Computed values

Within r²SCAN, K4As2O7I2 (space group C2) is found to have a density of 3.13 g/cm³, an energy above competing phases of 59 meV/atom and a cohesive energy of 3.65 eV/atom.
Within r²SCAN, La2ScAlO6 (space group R32) is found to have a density of 6.11 g/cm³, an energy above competing phases of 37 meV/atom and a cohesive energy of 6.94 eV/atom.
Within r2SCAN+rVV10, Cs2RbIrCl6 (space group Cmmm) is found to have a density of 3.92 g/cm³ and a cohesive energy of 3.48 eV/atom.
When Na3AlF6 (P21/c) is measured, the density is 3 g/cm³ (cryolite). monoclinic Na3AlF6 was studied in r²SCAN, where its density equals 3.10 g/cm³, its energy above competing phases equals 34 meV/atom and its cohesive energy equals 4.58 eV/atom.
Within r²SCAN, BaGaSnH (space group P3m1) is found to have a density of 5.60 g/cm³ and an energy above competing phases of -14 meV/atom.
Within GGA-PBE, Gd5P3Se3 (space group Pmmm) is found to have a density of 6.39 g/cm³ and a cohesive energy of 5.07 eV/atom.
Within r²SCAN, ordered Hf0.5Zr0.5Ge (space group Amm2) is found to have a density of 9.35 g/cm³, an energy above competing phases of 32 meV/atom, a cohesive energy of 5.74 eV/atom and a states at Fermi level of 0.30 per eV per atom.
Within r²SCAN, Y2Fe11Si6 (space group R-3m) is found to have a density of 6.34 g/cm³, a cohesive energy of 4.94 eV/atom and a states at Fermi level of 0.572 per eV per atom.
Within r2SCAN+rVV10, PbZrCl2 (space group P-6m2) is found to have a density of 5.85 g/cm³, an energy above competing phases of 149 meV/atom, a cohesive energy of 4.31 eV/atom and a states at Fermi level of 0.23 per eV per atom.
Within r²SCAN, CuZnMnO4 (space group Imma) is found to have a density of 5.75 g/cm³ and a cohesive energy of 4.42 eV/atom.
Cs2NiO3 (space group Cmc21) was studied in r2SCAN+rVV10, where its density equals 4.70 g/cm³ and its cohesive energy equals 3.72 eV/atom.
CoRuF8 (space group P-1) was studied in r²SCAN, where its density equals 3.98 g/cm³, its energy above competing phases equals 36 meV/atom and its cohesive energy equals 3.79 eV/atom.
Within r²SCAN, Li2MgPb (space group Fm-3m) is found to have a density of 5.26 g/cm³, an energy above competing phases of 34 meV/atom, a cohesive energy of 2.23 eV/atom and a states at Fermi level of 0.22 per eV per atom.
Sr2H2IBr (space group P21/m) was studied in r2SCAN+rVV10, where its density equals 4.52 g/cm³, its energy above competing phases equals 12 meV/atom and its cohesive energy equals 3.41 eV/atom.
RbBi3O4Cl2 (space group Amm2) was studied in r²SCAN, where its density equals 6.81 g/cm³, its energy above competing phases equals 15 meV/atom and its cohesive energy equals 3.67 eV/atom.
delafossite CuCoO2 was studied in r²SCAN, where its density equals 6.56 g/cm³, its energy above competing phases equals -57 meV/atom and its cohesive energy equals 4.69 eV/atom.
Ca3Pb (space group Pm-3m) was studied in GGA-PBE, where its density equals 4.15 g/cm³, its energy above competing phases equals 36 meV/atom, its cohesive energy equals 2.55 eV/atom and its states at Fermi level equals 0.28 per eV per atom.
BiPtI (space group P3m1) was studied in r2SCAN+D4, where its density equals 10.26 g/cm³ and its states at Fermi level equals 0.22 per eV per atom.
HfVMoGa4 (space group I-4m2) was studied in r²SCAN, where its density equals 9.22 g/cm³, its energy above competing phases equals 31 meV/atom, its cohesive energy equals 4.36 eV/atom and its states at Fermi level equals 0.49 per eV per atom.
Within vdW-DF-cx, YScSe2I2 (space group P21/m) is found to have a density of 4.68 g/cm³ and an energy above competing phases of 19 meV/atom.
Within r2SCAN+U+rVV10, MnVO3(SO4) (space group P21) is found to have a density of 3.01 g/cm³ and an energy above competing phases of 42 meV/atom.
Within r²SCAN, TlCa2AsTe4 (space group Cm) is found to have a density of 5.55 g/cm³, an energy above competing phases of 30 meV/atom and a cohesive energy of 3.28 eV/atom.
Zr2CTe (space group P63/mmc) was studied in r²SCAN, where its density equals 7.33 g/cm³, its energy above competing phases equals -29 meV/atom, its cohesive energy equals 6.37 eV/atom and its states at Fermi level equals 0.21 per eV per atom.
CeIn (space group Pm-3m) was studied in r²SCAN, where its density equals 7.21 g/cm³, its energy above competing phases equals -29 meV/atom, its cohesive energy equals 3.73 eV/atom and its states at Fermi level equals 0.47 per eV per atom.
Ag3GeS3Cl (space group Cmc21) was studied in r²SCAN, where its density equals 4.77 g/cm³, its energy above competing phases equals 26 meV/atom and its cohesive energy equals 3.19 eV/atom.
Within r2SCAN+rVV10, Cs2NaScI6 (space group Fm-3m) is found to have a density of 4.34 g/cm³, an energy above competing phases of 14 meV/atom and a cohesive energy of 3.17 eV/atom.
Within r²SCAN, Na2Cr3As3 (space group Pm) is found to have a density of 4.33 g/cm³, an energy above competing phases of 38 meV/atom, a cohesive energy of 3.03 eV/atom and a states at Fermi level of 0.18 per eV per atom.
Li4TiS4 (space group I-4) (ISPIN = 1) was studied in r2SCAN+rVV10, where its density equals 1.94 g/cm³ and its cohesive energy equals 4.07 eV/atom.
Within GGA-PBE, brownmillerite-type Sr2MnGaO5 is found to have a density of 5.14 g/cm³, an energy above competing phases of 10 meV/atom and a cohesive energy of 5.12 eV/atom.
Cs2TlIO6 (space group Fm-3m) was studied in r2SCAN+rVV10, where its density equals 7.42 g/cm³, its cohesive energy equals 3.16 eV/atom and its states at Fermi level equals 0.45 per eV per atom.
Within r²SCAN, Na2BaRuO5 (space group I4/mcm) is found to have a density of 4.31 g/cm³, an energy above competing phases of 226 meV/atom, a cohesive energy of 4.36 eV/atom and a states at Fermi level of 0.20 per eV per atom.
Within GGA-PBE, LiAsF6 (space group Fm-3m) is found to have a density of 2.87 g/cm³, an energy above competing phases of 5 meV/atom and a cohesive energy of 3.80 eV/atom.